First-principles data

Q: What does DFT (r2SCAN) give for Al₂GaInN₃P [Pm] (remark: without LO-TO splitting)?
A: The highest zone-center phonon frequency is 618 cm-1.

Task: estimate the r2SCAN+D3(BJ) result for ScGeTe3 [P-31m] (remark: without LO-TO splitting).
Answer: highest zone-center phonon frequency 299 cm-1

Q: What does rigid-ion Morse (force field) give for MgCa₂BaSi₂O₈ [P3̄] (remark: without LO-TO splitting)?
A: The highest zone-center phonon frequency is 921 cm-1.

Q: What does rev-vdW-DF2 give for TlGeS₃ [P3̄1m] (remark: without LO-TO splitting)?
A: The highest zone-center phonon frequency is 362 cm-1.

Q: What does DFT (PBEsol) give for AgPtZn₂ [P4/mmm] (remark: without LO-TO splitting)?
A: The highest zone-center phonon frequency is 195 cm-1.

Task: estimate the DFT (PBEsol) result for V₂TiCaO₈ [I4̄m2] (at the lattice parameters of CaZrV₂O₈) (remark: without LO-TO splitting).
Answer: highest zone-center phonon frequency 873 cm-1

Task: estimate the DFT (r2SCAN) result for Cr3Ga [Pm-3n] (remark: without LO-TO splitting).
Answer: highest zone-center phonon frequency 270 cm-1

Q: What does r2SCAN+U give for PtFe₂Sr₃O₉ [P3̄m1] (remark: has imaginary modes; without LO-TO splitting)?
A: The highest zone-center phonon frequency is 687 cm-1.

Task: estimate the DFT (r2SCAN) result for ordered GaP₀.₄As₀.₆ [C2] (remark: without LO-TO splitting).
Answer: highest zone-center phonon frequency 367 cm-1

Task: estimate the r2SCAN+D3(BJ) result for XeF₂ [I4/mmm] (at 2 GPa) (remark: without LO-TO splitting).
Answer: highest zone-center phonon frequency 495 cm-1

Task: estimate the PET-OMAD-S (machine-learned potential) result for Cd₅SSe₂Te₂ [R3m] (remark: without LO-TO splitting).
Answer: highest zone-center phonon frequency 198 cm-1

Q: What does DFT (PBEsol) give for PtCu [P4/nmm] (remark: without LO-TO splitting)?
A: The highest zone-center phonon frequency is 248 cm-1.

Task: estimate the PET-MAD-S 1.6 (machine-learned potential) result for InAl₂GaAsBi₃ [Pm] (at 3 GPa) (remark: without LO-TO splitting).
Answer: highest zone-center phonon frequency 335 cm-1

Task: estimate the r2SCAN+D3(BJ) result for CuC4N3 [Ima2] (remark: doubtful: it relaxed to a cell whose proportions differ from the given one's by over 8%; without LO-TO splitting).
Answer: highest zone-center phonon frequency 2297 cm-1

Task: estimate the DFT (r2SCAN) result for Bi₆Ca₄O₁₃ [Amm2] (remark: without LO-TO splitting).
Answer: highest zone-center phonon frequency 669 cm-1

Q: What does hybrid DFT (HSE06) give for Ta5Cr [P-3m1] (remark: without LO-TO splitting)?
A: The highest zone-center phonon frequency is 228 cm-1.

Q: What does DFT-LDA give for CoB [P6̄m2] (at the lattice parameters of RuB) (remark: without LO-TO splitting)?
A: The highest zone-center phonon frequency is 360 cm-1.

Q: What does DFT (r2SCAN) give for Zn₂HgCdSe₄ [P4̄2m] (under +4.5% shear between [110] and [001]) (remark: without LO-TO splitting)?
A: The highest zone-center phonon frequency is 200 cm-1.

Q: What does PET-OMat-S (machine-learned potential) give for Pt₂La₃Ge₂ [Immm] (remark: without LO-TO splitting)?
A: The highest zone-center phonon frequency is 194 cm-1.

Q: What does hybrid DFT (HSE06) give for ZnNiLa₂ [Amm2] (remark: without LO-TO splitting)?
A: The highest zone-center phonon frequency is 178 cm-1.

Task: estimate the SevenNet-0 (machine-learned potential) result for ZnAgPO₄ [I4̄] (remark: without LO-TO splitting).
Answer: highest zone-center phonon frequency 938 cm-1

Q: What does hybrid DFT (HSE06) give for AgNaK₂F₆ [Fm3̄m] (remark: doubtful: the cells may be in different spin or electronic states, so their differences needn't come from the stated change; without LO-TO splitting)?
A: The highest zone-center phonon frequency is 468 cm-1.

Q: What does r2SCAN+U give for NbMnLaBaO₆ [P1] (remark: without LO-TO splitting)?
A: The highest zone-center phonon frequency is 735 cm-1.

Task: estimate the DFT (r2SCAN) result for Bi₂TbO₄Br [P4/mmm] (remark: without LO-TO splitting).
Answer: highest zone-center phonon frequency 543 cm-1